| crystal | theory | remark | Schottky barrier Φp [eV] |
|---|---|---|---|
| crystalline Ta3MoN4 on amorphous HfO2 | r²SCAN with HSE06 band edges | a learned potential made the glass; doubtful | 3.384 |